Computed values

| crystal | symmetry | theory | elastic stiffness coefficient c33 [GPa] | elastic stiffness coefficient c44 [GPa] | νH | speed of sound (longitudinal, polycrystalline) [km s⁻¹] | transverse acoustic velocity vT in polycrystalline form [km s⁻¹] | Debye temperature from elastic constants [K] |
|---|---|---|---|---|---|---|---|---|
| Be5Sc | P6/mmm | DFT (r2SCAN) | 283.1 | 139.4 | 0.123 | 10.43 | 6.835 | 1020 |